DFT results

| formula | space group | theory | result |
|---|---|---|---|
| MgMnO3 | Pnma | DFT (PBE) | volume of the unit cell (Z = 4) 186.0 Å³ |
| BaSrCuO3 | Imm2 | DFT (LDA) | volume of the unit cell 180.3 Å³; number of atoms in the cell 12; volume per atom 15.03 Å³ |
| NbFePd14 | P4/mmm | DFT (r2SCAN) | volume of the unit cell 238.6 Å³; number of atoms in the cell 16; volume per atom 14.91 Å³ |
| anti-NiAs-type NbN | - | DFT (r2SCAN) | volume of the unit cell (Z = 2) 42.64 Å³ |
| Nb5Mo4 | P-3m1 | AM05 | volume of the unit cell 147.0 Å³; number of formula units Z 1 |
| Na2LiSb | P63/mmc | DFT (r2SCAN) | volume of the unit cell (8 atoms) 205.7 Å³ |
| monoclinic BaBiO3 | No. 12 | PET-OMAD-S (machine-learned potential) | volume of the unit cell (Z = 4) 328.2 Å³ |
| Cu2ScInO4 | No. 164 | hybrid DFT (HSE06) | volume of the unit cell 105.9 Å³; number of atoms in the cell 8 |
| In3GaAl2Sb5P | No. 8 | MS0 | volume of the unit cell 729.6 Å³; number of formula units Z 2 |
| Li3AuO3 | No. 136 | r2SCAN+rVV10 | volume of the unit cell 291.8 Å³; number of formula units Z 4; volume per atom 10.42 Å³ |
| HfTi3Ga4Sb4 | No. 107 | hybrid DFT (HSE06) | volume of the unit cell 471.8 Å³; number of formula units Z 2; volume per atom 19.66 Å³ |
| CeOsSi3 | I4mm | DFT (PBEsol) | volume of the unit cell (Z = 2) 172.3 Å³ |
| Ti2TaGe2Si4 | No. 21 | optPBE-vdW | volume of the unit cell (Z = 2) 273.4 Å³ |
| MgIr3B2 | No. 191 | DFT (r2SCAN) | volume of the unit cell 78.66 Å³; number of formula units Z 1 |
| CdAs2 | No. 92 | PET-OMAD-S (machine-learned potential) | volume of the unit cell (Z = 8) 649.1 Å³; volume per atom 27.05 Å³ |
| KYP2O7 | C2/c | DFT (r2SCAN) | volume of the unit cell (Z = 4) 645.5 Å³ |